At the DFT (r2SCAN) level, Fe2 Mg1 Sr1 [No. 71] shows a cell volume V of 1236 Å³ and a number of formula units Z of 12.